Formula  Space group  System  Method  Remark  Result  experimental value
Li4MnIrO6  C2  -  r2SCAN+U  -  electron mass parallel to the b-axis 3.0 m_e; effective mass mn* for electrons 10° away from [101] 13 m_e; effective mass mn* for electrons 11° away from [101̄] 20 m_e  -
orthorhombic Ni₁₄RhPt  No. 38  -  r2SCAN + spin-orbit coupling  -  magnetic anisotropy energy density 0.79 MJ/m³; E_MCA 0.059 meV per magnetic atom; μ₀H_K 2.6 T; magnetic hardness parameter √(K/(μ₀M_s²)) 1.31; theoretical maximum energy product 114 kJ/m³; spin contribution to the magnetization 0.76 T  -
zircon-type YAsO₄  -  -  r2SCAN shifted to the HSE06 gap  -  E_onset (direct absorption, α = 1/μm) 6.49 eV; computed optical absorption onset relative to Eg 0.38 eV; E_onset (direct absorption, α = 10/μm) 7.28 eV; absorption coefficient at 589 nm from direct transitions 0.00 per μm; ideal solar cell efficiency η (thickness L = 0.5 μm, direct absorption) 0.0 %  -
ZnMnAsO  P4/nmm  spins up-up-down-down  DFT-LDA  -  magnetic moment per atom 0.00 μB/atom  -
monoclinic Sn₂O₃ (1 0 1̄) surface  No. 12  O-terminated, with SnO beneath  r2SCAN+rVV10  -  mean tensile surface stress (τ11 + τ22)/2 0.1 N/m  -
La3Ga5SnO14  P321  -  r2SCAN meta-GGA  has imaginary modes  most negative vibrational frequency of the lattice -20 1/cm; phonon cutoff frequency 756 1/cm  -
Na₄Al₃Ge₃O₁₂Cl sodalite  -  -  r2SCAN meta-GGA  -  ion-clamped dielectric constant 2.33; ε0 − ε∞ 2.66; RI 1.53; birefringence Δn 0.000; below-gap reflectance 0.044; electronic polarizability 27.0 Å³ per formula unit  -
K2ZrF6  C2/c  -  r2SCAN meta-GGA  -  energy above hull (E_hull) 0.0 meV atom⁻¹; cohesive energy Ec 5.10 eV per atom; density 3.64 g/cm^3  density = 3.58 g/cm³ (293 K)
NaCuSc2Se4  Cmcm  -  HSE06 hybrid DFT  -  computed VBM–CBM gap 1.39 eV  -
monoclinic Tl₃Cu₃Ta₂S₈  No. 5  antisite tantalum on the copper sublattice, 4c site (0.13, 0.25, 0.68), most favorable growth conditions for this defect  r2SCAN+rVV10 with HSE06 band edges  -  ΔEf(q = -3) with the Fermi energy at the VBM 11.15 eV; ΔEf(q = -4) with the Fermi energy at the VBM 14.23 eV  -
monoclinic CaBiIn₂Te₄  No. 10  -  r2SCAN+rVV10  metallic, and in good metals electrons carry most of the heat  bulk/shear modulus ratio 1.79; longitudinal sound velocity vL 3.35 km/s; vt 1.89 km/s; Debye velocity 2.11 km/s; TD 198 K; κ_min 0.39 W/m-K  -
orthorhombic AuAlTe₂  No. 72  -  r2SCAN+rVV10 with HSE06 band edges  -  EC − EF at the n-type dopability limit 0.27 eV  -
Hf3PtSe8  C2/m  sheet, 2 layers  HISS  -  computed smallest valence-to-conduction band gap at the same k-point 1.498 eV  -
Sc3CSe2  C2/m  -  r2SCAN meta-GGA  -  volume-normalised absorption cross-section of a small spherical particle in water over 400–700 nm 8.9 μm²/μm³; volume-normalised absorption cross-section of a small spherical particle in water over 700–1350 nm 11 μm²/μm³  -
monoclinic Li₃NpPu₂Se₆  No. 12  -  r2SCAN meta-GGA  -  magnetisation μ0M 0.55 T  -
alpha-MnCl₂·4H₂O  -  -  r2SCAN+U+rVV10 shifted to the HSE06 gap  -  RI at 589 nm (vibration direction 17° from a) 1.61; refractive index along the b axis at 589 nm 1.62; n (λ = 589 nm, E at 37° to c) 1.66  refractive index = 1.575 (monoclinic, at 589 nm, anisotropic crystal)
monoclinic Bi₅O₂S₅  No. 12  -  r2SCAN, from the Fermi surface  -  ⟨ωp⟩ 1.76 eV  -
Sr₃GeO(010) on a Zr₃GeO₈(001) substrate  -  -  r2SCAN+rVV10 with HSE06 band edges  -  valence band lineup (Sr₃GeO measured from Zr₃GeO₈) 5.47 eV; conduction band lineup (Sr₃GeO measured from Zr₃GeO₈) 0.411 eV  -
rhombohedral NaAcS₂  No. 166  -  HSE06 hybrid DFT  -  computed VBM–CBM gap 3.65 eV  -
orthorhombic La₅YAu₆  No. 71  -  r2SCAN meta-GGA  -  zz component of the Y electric-field-gradient tensor in its principal axis system 1.32 ×10²¹ V/m²; EFG asymmetry parameter η at the Y site 0.59  -
monoclinic Ti₂TeSe₃  No. 12  -  HSE06 hybrid DFT  -  computed band gap in the presence of spin-orbit coupling 0.00 eV  -
monoclinic AlSe₂  No. 12  -  r2SCAN+rVV10  -  energy above hull (E_hull) 105 meV atom⁻¹; cohesive energy Ec 3.77 eV per atom; density 4.24 g/cm^3  -
Tl3NpGe2Se6  C2/m  -  r2SCAN+rVV10  -  Np spin moment magnitude (with SOC) 2.82 Bohr magnetons  -
PbHgSe2  I-42d  -  HSE06 hybrid DFT  -  E_f -0.33 eV per atom  -
orthorhombic Mg₅TiAu₆  No. 71  -  r2SCAN meta-GGA  -  44 component of the elastic stiffness tensor in Voigt notation 54.1 GPa; 55 component of the elastic stiffness tensor in Voigt notation 21.6 GPa; 66 component of the elastic stiffness tensor in Voigt notation 56.2 GPa  -
monoclinic Ta₉AsTe₁₇  No. 8  -  r2SCAN+D3(BJ)  -  DOS near EF (about ±0.4 eV) 0.371 states/eV per atom  -
monoclinic Ag₃CrF₇  No. 8  -  r2SCAN+U  -  mean Bader charge on silver atoms 0.96 e; mean Bader charge on chromium atoms 2.08 e; mean Bader charge on fluorine atoms -0.71 e  -
orthorhombic YOS  No. 64  for T = 600 K  r2SCAN meta-GGA  -  frequency at which the normalised accumulated lattice thermal conductivity for 100 nm crystallites reaches 50% 113 1/cm; frequency at which the normalised accumulated lattice thermal conductivity for 100 nm crystallites reaches 90% 408 1/cm  -
monoclinic NiFeCl₅  No. 15  -  r2SCAN+U+rVV10  -  computed smallest direct band-gap energy Eg,dir 1.78 eV  -
CaHf3N4  P63/mmc  -  GGA-PBEsol  -  C33 423.6 GPa; C44 143.8 GPa; Poisson's ratio (Voigt–Reuss–Hill average) 0.220  -
monoclinic Al₄Si₄Te₃S  No. 6  -  r2SCAN+rVV10  -  density 3.394 g/cm^3; nearest-neighbor distance averaged over all atoms 2.446 Å; cell parameter a 6.779 Å; unit-cell edge length b 3.927 Å; c-axis length 11.89 Å; angle β between the conventional lattice vectors a and c 100.8 deg  -
cubic CaMgAgAu  No. 216  -  r2SCAN meta-GGA  -  computed band gap in the presence of spin-orbit coupling 0.00 eV  -